{"compound": "Hf6CuAs2", "space_group": "P-62m", "method": "PET-OMat-S (machine-learned potential)", "cell volume [Å³]": 172.1, "number of formula units Z": 1}
{"compound": "Ga1 O8 Rb1 Se2", "space_group": "P-3", "method": "DFT (r2SCAN)", "cell volume (12 atoms) [Å³]": 182.5}